Computed values

## Sn$_{11}$As$_{4}$ [F-43m], temperature: 300
Boltzmann equation in r2SCAN+rVV10 results
remark: without scattering by electrons
average lattice thermal conductivity at 300 K (r2SCAN+rVV10): 7.9 W/m·K
worst-direction phonon thermal conductivity k$_{ph}$ at 300 K (Boltzmann transport, r2SCAN): 7.93 W/m·K
ratio of κ$_{L}$ in the most conductive direction to that in the least conductive at 300 K (Boltzmann transport, r²SCAN): 1.00

## Pt$_{2}$Se$_{3}$S [P-3m1], temperature: 300
Boltzmann equation in r2SCAN+rVV10 results
average lattice thermal conductivity at 300 K (r2SCAN+rVV10): 43.6 W/m·K
worst-direction phonon thermal conductivity k$_{ph}$ at 300 K (Boltzmann transport, r2SCAN): 0.97 W/m·K
ratio of κ$_{L}$ in the most conductive direction to that in the least conductive at 300 K (Boltzmann transport, r²SCAN): 66.77
average phonon linewidth-to-frequency ratio at 300 K from the Boltzmann transport equation with r2SCAN: 0.31 %
r2SCAN BTE coherent share of κ$_{lat}$ at 300 K: 0.28 %

## potassium metavanadate (KVO$_{3}$) [Pbcm], temperature: 300
Boltzmann equation in r2SCAN+rVV10 results
average lattice thermal conductivity at 300 K (r2SCAN+rVV10): 1.51 W/m·K
worst-direction phonon thermal conductivity k$_{ph}$ at 300 K (Boltzmann transport, r2SCAN): 0.92 W/m·K
ratio of κ$_{L}$ in the most conductive direction to that in the least conductive at 300 K (Boltzmann transport, r²SCAN): 2.32
average phonon linewidth-to-frequency ratio at 300 K from the Boltzmann transport equation with r2SCAN: 6.76 %
r2SCAN BTE coherent share of κ$_{lat}$ at 300 K: 24.65 %